Simulation summary

We ran r²SCAN+DMFT at 600 K with no U on the anions on CsSmMnSe3 [Cmcm] (double counting: following, bands: r2scan, kelvin: 600) (remark: 4f levels left out) and found that its magnetic-ion PDOS normalized to the total DOS at the poorer DMFT gap edge (0 when the gap is absent or determined by a wide band) is 26 %. When the point defect V_O in MgBaO2 [No. 63] (4a site (0, 0, 0), most favorable growth conditions for the defect) is calculated with r²SCAN with HSE06 band edges (remark: further charges may be stable), the formation energy (E_F = E_g/2) is 0.01 eV. We ran r²SCAN+rVV10 shifted to the HSE06 gap on MgK2SiSe4 [No. 121] and found that its long-wavelength refractive index is 2.16, its electronic contribution to the dielectric constant is 4.67, its n(589 nm) is 2.25, its long-wavelength refractive-index anisotropy is 0.103, its birefringence at 589 nm is 0.118 and its V_d is 19. We ran r²SCAN with HSE06 band edges on the point defect Co_i in Dy2O3 [No. 206] and found that its no-phonon line energy for hole trapping by the defect in charge state +1 is 2.78 eV, its relaxation energy for hole capture in charge state +1 is 1.29 eV, its emission maximum assuming radiative hole capture by a center of charge +1 is 1.50 eV and its PL band width W(300 K) for hole capture by the +1 state is 0.67 eV. When ordered GaAs0.8P0.2 [No. 44] is calculated with DFT-PBEsol (remark: doubtful), the average ε_∞ is 13.22 and the directionally averaged long-wavelength refractive index is 3.635. When Pd2Nb [No. 63] (same cell size and shape as NbNi2) is calculated with DFT-HSE06, the calculated band gap is 0.00 eV. We ran DFT-r2SCAN on SnCuSm [No. 194] (remark: 4f levels left out) and found that its calculated band gap including spin-orbit coupling is 0.00 eV. When Ga3Pt12V [No. 123] is calculated with DFT-r2SCAN, the formation energy per atom is -0.49 eV atom⁻¹. When Rh5Co4 [No. 139] is calculated with DFT-r2SCAN, the formation energy per atom is 0.05 eV atom⁻¹. We ran AMSET without the carriers' screening of phonons (r²SCAN's bands fitted to HSE06's, with spin-orbit coupling) on AlSiCN [No. 156] and found that its μ_p at 600 K from AMSET is 21 cm² V⁻¹ s⁻¹, its maximum p-type power factor at 600 K from AMSET is 13.9 μW/(cm K²), its Seebeck coefficient calculated with AMSET at 600 K and a hole concentration of 10¹⁹ cm⁻³ is 445 μV K⁻¹, its maximum p-type thermoelectric figure of merit at 600 K (assumed κ_L) is 0.61, its hole mobility μ_h at 600 K along the second-highest-mobility axis (AMSET) is 30 cm² V⁻¹ s⁻¹ and its inverse hole lifetime due to polar phonons in the impurity-free crystal at 600 K is 60.5 per ps. When Cu2MnIn [Fm-3m] is calculated with DFT-r2SCAN, the rate of change of the top mode's frequency with pressure is 3.8 cm-1/GPa, the −d ln ω_max/d ln V is 2.17, the minimum phonon Gruneisen parameter with a low-frequency cutoff of 50 cm-1 is 2.0 and the B is 112 GPa. We ran DFT-r2SCAN on Ca3Au7Sn2Ge2 [Imm2] and found that its 11 component of the elastic stiffness tensor in Voigt notation is 142 GPa, its 12 component of the elastic stiffness tensor in Voigt notation is 57.6 GPa, its 13 component of the elastic stiffness tensor in Voigt notation is 76.9 GPa, its 22 component of the elastic stiffness tensor in Voigt notation is 104 GPa, its 23 component of the elastic stiffness tensor in Voigt notation is 67.5 GPa and its 33 component of the elastic stiffness tensor in Voigt notation is 97.1 GPa. We ran DFT-r2SCAN on Ga2CuZr6 [No. 189] and found that its 11 component of the elastic stiffness tensor in Voigt notation is 185 GPa, its 12 component of the elastic stiffness tensor in Voigt notation is 73.8 GPa, its 13 component of the elastic stiffness tensor in Voigt notation is 81.6 GPa, its 33 component of the elastic stiffness tensor in Voigt notation is 163 GPa and its 44 component of the elastic stiffness tensor in Voigt notation is 52.5 GPa. When Zn2Cu4Y3 [No. 12] is calculated with r²SCAN+rVV10, the density of electronic states g(E) within roughly 0.2 eV on either side of the Fermi level is 0.686 states/eV per atom. When ordered Ba0.5Ca0.5Pt2 [No. 216] is calculated with DFT-r2SCAN, the atomic volume is 20.0 A^3/atom. We ran r²SCAN + spin-orbit coupling on NbNa3O4 [No. 12] and found that its valence-band spin-splitting energy is 0.00 meV, its valence-band spin-splitting constant is 0.00 eV Å, its spin splitting of the conduction band is 0.00 meV and its spin-splitting coefficient α for conduction electrons is 0.00 eV Å. When LaTe3S [No. 129] is calculated with r²SCAN+rVV10, the magnetic moment is 0.00 μ_B/atom. When Sr2LaMg9 [R-3m] is calculated with DFT-r2SCAN, the shear modulus G is 17.8 GPa, the modulus of elasticity in tension is 45.3 GPa, the Poisson's ratio (μ) is 0.27, the density ρ is 2.56 g/cc, the hydrostatic bulk modulus is 32.5 GPa and the Ranganathan–Ostoja-Starzewski anisotropy index is 0.21. We ran r²SCAN+rVV10 with HSE06 band edges on P21/c NdS2(100) on I-42d MgGeAs2(001) (remark: 4f levels left out) and found that its valence band offset of NdS2 with respect to MgGeAs2 is -1.11 eV and its conduction band offset of NdS2 with respect to MgGeAs2 is -1.61 eV. When Au2Nb [No. 191] (calculated at 300 K) is calculated with DFT-r2SCAN (remark: These force constants put the top of the spectrum at 198 cm⁻¹, where frozen waves give 189, so the fit is doubtful), the median mean free path of heat-carrying phonons is 21 nm, the median group velocity v_g of the heat carriers is 2.5 km s⁻¹ and the median heat-carrier lifetime is 7.7 ps. When Cu8V [No. 139] (uniaxial ε_[001] = +4.5%, ε_⊥ = 0) is calculated with DFT-HSE06 (remark: not the ground state), the density of electronic states g(E) within roughly 0.2 eV on either side of the Fermi level is 0.275 states/eV per atom, the electron spin polarization in an energy window around E_F is 6.34 % and the maximum site-projected spin moment is 2.369 μB. When Ag3Cs3Sb2 [No. 166] is calculated with DFT-PBEsol, the lowest Γ-point phonon frequency excluding acoustic modes (imaginary reported as negative) is 25.50 cm-1, the average ε_∞ is 7.728 and the directionally averaged long-wavelength refractive index is 2.780. When the point defect Se_Cl (6-fold site) in ordered Cs0.5Li0.5Cl [No. 129] (1/16 substitution) is calculated with DFT-r2SCAN, the substitution energy is 3.54 eV. When TeSe2 [No. 1] is calculated with r²SCAN+rVV10, the electron effective mass at 20° from the normal to the ac plane is 0.24 m0, the electron effective mass at 16° from the normal to the bc plane is 0.81 m0 and the electron effective mass m_e* at 11° to [11−1] is 1.1 m0. When hcp In is calculated with DFT-r2SCAN, the absorptive part of the interband relative permittivity at 0.5 eV is 71, the absorptive part of the interband relative permittivity at 0.75 eV is 98, the absorptive part of the interband relative permittivity at 1 eV is 52, the absorptive part of the interband relative permittivity at 1.25 eV is 49, the absorptive part of the interband relative permittivity at 1.5 eV is 28 and the absorptive part of the interband relative permittivity at 2 eV is 9.1. When ordered Hf0.5Ti0.5O2 [No. 18] is calculated with r²SCAN+rVV10, the atomic volume is 11.2 A^3/atom. When Ca2AsI(10-14) on NaF(100) is calculated with r²SCAN+rVV10 with HSE06 band edges, the valence band offset of Ca2AsI with respect to NaF is 5.78 eV and the conduction band offset of Ca2AsI with respect to NaF is -0.96 eV. When CuTeSeI [No. 14] (temperature: 600, bands: hse06, carriers: holes, doping: 19) is calculated with AMSET without the carriers' screening of phonons (r²SCAN's bands fitted to HSE06's, with spin-orbit coupling), the Seebeck coefficient calculated with AMSET at 600 K and a hole concentration of 10¹⁹ cm⁻³ is 551 μV K⁻¹, the maximum p-type power factor at 600 K from AMSET is 10.3 μW/(cm K²), the (S²σ)_max for hole doping along the highest-PF axis (AMSET, T = 600 K) is 12.5 μW/(cm K²), the thermoelectric power factor (PF) anisotropy ratio, best/worst axis, with hole doping optimized for the best axis (AMSET, T = 600 K) is 1.7 and the maximum p-type thermoelectric figure of merit at 600 K (assumed κ_L) is 0.50. When a neutral Pt vacancy (site 3 of 4) in ZrTi2Pt9 [P4/mmm] (24-atom cell, from the pure elements) is calculated with SevenNet-l3i5 (machine-learned potential), the E_form is 1.94 eV. When Sc6Si2AsSe3 [No. 12] is calculated with DFT-r2SCAN, the reflectivity (450 nm) is 36 %, the reflectivity (550 nm) is 39 %, the reflectivity (633 nm) is 44 % and the reflectivity (650 nm) is 44 %. We ran DFT-r2SCAN on perovskite PdLaO3 and found that its N_5d(E_F) of La in states/(eV·La atom) is 0.037, its N_4f(E_F) of La in states/(eV·La atom) is 0.012, its N_4d(E_F) of Pd in states/(eV·Pd atom) is 0.86 and its N_2p(E_F) of O in states/(eV·O atom) is 0.20. We ran r²SCAN+rVV10 shifted to the HSE06 gap on LiCs2Cl3 [No. 63] and found that its real part of the refractive index for E ∥ a at 589 nm is 1.66, its refractive index at 589 nm for light polarized along b is 1.67 and its real part of the refractive index for E ∥ c at 589 nm is 1.66.